Calculated properties

At the r²SCAN level, Ca$_2$RuCuO$_6$ (R3) (remark: doubtful; another spin order may be lower) shows a magnetic moment per formula unit of 1.0 μB.